Within DFT-r2SCAN, Mg4In2N [I4_1/amd] is found to have a vib. entropy (50 K) of 18.2 J/(mol K), a vib. entropy (100 K) of 63.0 J/(mol K), a vib. entropy (200 K) of 144.9 J/(mol K), a vib. entropy (298 K) of 204.4 J/(mol K), a vib. entropy (600 K) of 319.9 J/(mol K) and a vib. entropy (1000 K) of 407.4 J/(mol K). Mg2Pd4Ga3 [C2/m] was studied in DFT-r2SCAN, where its energy above the hull (EAH) equals 13 meV atom⁻¹, its cohesive energy of the solid equals 3.79 eV/atom, its total density of states (TDOS) at EF equals 0.33 per eV per atom, its γ_band equals 6.93 mJ/(mol K²) and its ρ equals 8.09 g cm⁻³. Within r2SCAN+rVV10, harmonic, at constant volume, SiBr2Cl [C2/m] (remark: relaxed again to a volume 9% smaller than its try's) is found to have a harmonic heat capacity CV at 298 K (r2SCAN) of 88.8 J/(mol K). Bi2MgTiO6 [P1] was studied in DFT-r2SCAN, where its Cv(50 K) equals 44 J/(mol K), its Cv(100 K) equals 90 J/(mol K), its Cv(200 K) equals 159 J/(mol K), its Cv(298 K) equals 196 J/(mol K), its Cv(600 K) equals 233 J/(mol K) and its Cv(1000 K) equals 243 J/(mol K). Within PBEsol+DMFT, Ti5WMn4 [P4/mmm] is found to have an electronic specific-heat coefficient γ of 39.26 mJ/(mol K²). Within DFT-r2SCAN, WRh6Sb [P4/mmm] is found to have an energy above the hull (EAH) of 0.0 meV atom⁻¹, a cohesive energy of the solid of 5.70 eV/atom, a total density of states (TDOS) at EF of 0.44 per eV per atom, a γ_band of 8.40 mJ/(mol K²), a ρ of 13.11 g cm⁻³ and a DFT+SOC formation energy of -0.294 eV/atom. Within PBEsol+DMFT, WCr2 [Fd-3m] is found to have an electronic specific-heat coefficient γ of 13.554 mJ/(mol K²). Within DFT-r2SCAN, CaMgAuAl [Cmc2_1] is found to have an energy above the hull (EAH) of 12 meV atom⁻¹, a cohesive energy of the solid of 3.28 eV/atom, a total density of states (TDOS) at EF of 0.41 per eV per atom, a γ_band of 3.92 mJ/(mol K²), a ρ of 5.48 g cm⁻³ and a DFT+SOC formation energy of -0.598 eV/atom. MnNb2Te4 [C2/m] was studied in DFT-r2SCAN, where its energy above the hull (EAH) equals 21 meV atom⁻¹, its cohesive energy of the solid equals 4.15 eV/atom, its total density of states (TDOS) at EF equals 0.34 per eV per atom, its γ_band equals 5.67 mJ/(mol K²), its ρ equals 7.13 g cm⁻³ and its DFT+SOC formation energy equals -0.543 eV/atom. Pd3Sn2P [Cmc2_1] was studied in DFT-r2SCAN, where its energy above the hull (EAH) equals 41 meV atom⁻¹, its cohesive energy of the solid equals 4.17 eV/atom, its total density of states (TDOS) at EF equals 0.30 per eV per atom, its γ_band equals 4.26 mJ/(mol K²), its ρ equals 8.93 g cm⁻³ and its DFT+SOC formation energy equals -0.464 eV/atom. Within PBEsol+DMFT, Cd2InVAs4 [I-4] is found to have an electronic specific-heat coefficient γ of 1.432 mJ/(mol K²). Fe3NiP4 [Pm] was studied in r2SCAN, harmonic, where its r2SCAN phonon entropy Sph(298 K) equals 170.4 J/(mol K), its largest vibrational wavenumber at the Brillouin-zone centre (r2SCAN, LO shift omitted) equals 435 cm^-1, its max. imag. phonon freq. (r2SCAN, listed as negative, 0 if none) equals 0 cm^-1, its r2SCAN frequency of the lowest optical mode at Γ (negative values denote imaginary frequencies) equals 159 cm^-1, its r²SCAN mean phonon frequency equals 278 cm^-1 and its zero-point energy (ZPE) calculated with r2SCAN equals 51.7 meV atom⁻¹. Mn3Co4Al [I4/mmm] was studied in DFT-r2SCAN, where its energy above the hull (EAH) equals 45 meV atom⁻¹, its cohesive energy of the solid equals 4.25 eV/atom, its total density of states (TDOS) at EF equals 0.52 per eV per atom, its γ_band equals 9.92 mJ/(mol K²) and its ρ equals 7.79 g cm⁻³. Within PBEsol+DMFT, VGe2 [I4/mmm] is found to have an electronic specific-heat coefficient γ of 3.645 mJ/(mol K²). SrAg2Au3 [P6/mmm] was studied in DFT-r2SCAN, where its energy above the hull (EAH) equals 44 meV atom⁻¹, its cohesive energy of the solid equals 3.36 eV/atom, its total density of states (TDOS) at EF equals 0.34 per eV per atom, its γ_band equals 4.86 mJ/(mol K²), its ρ equals 11.61 g cm⁻³ and its DFT+SOC formation energy equals -0.395 eV/atom. Within DFT-r2SCAN, Pt7CuBi2Sb2 [I4/mmm] is found to have an energy above the hull (EAH) of 33 meV atom⁻¹, a cohesive energy of the solid of 4.70 eV/atom, a total density of states (TDOS) at EF of 0.59 per eV per atom, a γ_band of 16.8 mJ/(mol K²), a ρ of 14.03 g cm⁻³ and a DFT+SOC formation energy of -0.207 eV/atom. Sr5Ge3 [I4/mcm] was studied in DFT-r2SCAN, where its energy above the hull (EAH) equals 7 meV atom⁻¹, its cohesive energy of the solid equals 3.24 eV/atom, its total density of states (TDOS) at EF equals 0.25 per eV per atom, its γ_band equals 4.72 mJ/(mol K²) and its ρ equals 4.14 g cm⁻³. SrMgGe [Pnma] was studied in DFT-PBEsol, where its softest optical mode frequency at q = 0 (negative if unstable) equals 75.52 cm^-1, its coefficient of linear expansion at 300 K averaged over the three principal axes equals 16.55 ppm/K, its Grüneisen coefficient at a temperature of 300 K equals 1.378, its constant-pressure heat capacity at 300 K equals 72.84 J/(mol K) and its entropy at 298.15 K equals 108.69 J/(mol K). Within PBEsol+DMFT, Sc6Co3IrSn2 [I4mm] is found to have an electronic specific-heat coefficient γ of 22.40 mJ/(mol K²). Ba2Ru2Ge2N [C2/m] was studied in DFT-r2SCAN, where its energy above the hull (EAH) equals 0.0 meV atom⁻¹, its cohesive energy of the solid equals 4.79 eV/atom, its total density of states (TDOS) at EF equals 0.39 per eV per atom, its γ_band equals 6.44 mJ/(mol K²) and its ρ equals 6.70 g cm⁻³. Within DFT-r2SCAN, Y5NiPb3 [P63/mcm] is found to have an energy above the hull (EAH) of 20 meV atom⁻¹, a cohesive energy of the solid of 4.42 eV/atom, a total density of states (TDOS) at EF of 0.74 per eV per atom, a γ_band of 15.75 mJ/(mol K²), a ρ of 7.68 g cm⁻³ and a DFT+SOC formation energy of -0.686 eV/atom. Within DFT-r2SCAN, PdAl [P2_13] is found to have a vib. entropy (50 K) of 3.8 J/(mol K), a vib. entropy (100 K) of 16.0 J/(mol K), a vib. entropy (200 K) of 39.8 J/(mol K), a vib. entropy (298 K) of 57.2 J/(mol K), a vib. entropy (600 K) of 90.4 J/(mol K) and a vib. entropy (1000 K) of 115.4 J/(mol K). LuInP2O8 [I-4m2] was studied in PET-OMAD-S (machine-learned potential), where its coefficient of linear expansion at 300 K averaged over the three principal axes equals 6.754 ppm/K, its CTE perpendicular to c at 300 K equals 5.756 ppm/K, its linear thermal expansion coefficient parallel to the c axis at 300 K equals 8.751 ppm/K, its Grüneisen coefficient at a temperature of 300 K equals 0.872, its constant-pressure heat capacity at 300 K equals 207.2 J/(mol K) and its entropy at 298.15 K equals 213.0 J/(mol K). Mn2Si(P2O7)2 [C2/c] was studied in r2SCAN+U, where its vib. entropy (50 K) equals 23 J/(mol K), its vib. entropy (100 K) equals 86 J/(mol K), its vib. entropy (200 K) equals 223 J/(mol K), its vib. entropy (298 K) equals 340 J/(mol K), its vib. entropy (600 K) equals 613 J/(mol K) and its vib. entropy (1000 K) equals 853 J/(mol K).